We ran DD-RSH-CAM on a H interstitial (Hᵢ) in chalcopyrite Ga₀.₅Al₀.₅P and found that its transition level above valence band (+1/-1) is 1.33 eV and its transition level below conduction band (+1/-1) is 1.07 eV.
When a TiSe/AlN(0001̄) Schottky contact is calculated with r²SCAN, the interface energy is 1.63 J/m².